Computed values

SrScMg2In4 [R-3m]
functional: DFT (r2SCAN)
energy above hull: 102 meV/atom
cohesive energy: 2.71 eV/atom
states at Fermi level: 0.42 per eV per atom
unenhanced Sommerfeld coefficient: 8.00 mJ/(mol K²)
density: 4.99 g/cm³

tetragonal La₂MnIr₄Ge₃ [#115]
functional: DFT (r2SCAN)
energy above hull: 0.0 meV/atom
cohesive energy: 5.95 eV/atom
states at Fermi level: 0.56 per eV per atom
unenhanced Sommerfeld coefficient: 13.2 mJ/(mol K²)
density: 11.73 g/cm³
formation energy with spin-orbit coupling: -0.820 eV/atom

rhombohedral HgIn₄SnS₈ [#160]
functional: DFT (r2SCAN)
energy above hull: 73 meV/atom
cohesive energy: 3.23 eV/atom
states at Fermi level: 0.24 per eV per atom
unenhanced Sommerfeld coefficient: 8.0 mJ/(mol K²)
density: 5.07 g/cm³
formation energy with spin-orbit coupling: -0.591 eV/atom

tetragonal Ni₆Zn₂C [#123]
functional: DFT (r2SCAN)
energy above hull: 63 meV/atom
cohesive energy: 4.38 eV/atom
states at Fermi level: 0.18 per eV per atom
unenhanced Sommerfeld coefficient: 3.87 mJ/(mol K²)
density: 8.61 g/cm³

tetragonal Cu₅ZnSb [#123]
functional: DFT (r2SCAN)
energy above hull: 92 meV/atom
cohesive energy: 3.31 eV/atom
states at Fermi level: 0.34 per eV per atom
unenhanced Sommerfeld coefficient: 5.67 mJ/(mol K²)
density: 8.44 g/cm³
formation energy with spin-orbit coupling: 0.050 eV/atom

tetragonal ZrAu [#123]
functional: DFT (r2SCAN)
energy above hull: 76 meV/atom
cohesive energy: 5.08 eV/atom
states at Fermi level: 0.85 per eV per atom
unenhanced Sommerfeld coefficient: 4.02 mJ/(mol K²)
density: 12.17 g/cm³
formation energy with spin-orbit coupling: -0.561 eV/atom

Ca3AuN [Pm-3m]
functional: DFT (r2SCAN)
energy above hull: 34 meV/atom
cohesive energy: 3.74 eV/atom
states at Fermi level: 0.49 per eV per atom
unenhanced Sommerfeld coefficient: 5.75 mJ/(mol K²)
density: 4.96 g/cm³
formation energy with spin-orbit coupling: -0.859 eV/atom

tetragonal Ti₄GeSi [#124]
functional: DFT (r2SCAN)
energy above hull: 44 meV/atom
cohesive energy: 5.21 eV/atom
states at Fermi level: 0.43 per eV per atom
unenhanced Sommerfeld coefficient: 6.12 mJ/(mol K²)
density: 5.12 g/cm³